Calculated properties

[r2SCAN+rVV10] Na2CeNdSe4 (P2/m): magnetic moment at the cerium sites with the 4f moments of neodymium omitted = 1.01 Bohr magnetons